PtPd3Ni4 (I4/mmm, #139) was studied in r²SCAN, where its conventional cell volume (Z = 2) equals 207.2 Å³ and its volume per atom equals 12.95 Å³.
Hf3S3SeTe2 (P31m, #157) was studied in rev-vdW-DF2, where its volume of the unit cell equals 227.9 Å³ and its number of formula units Z equals 1.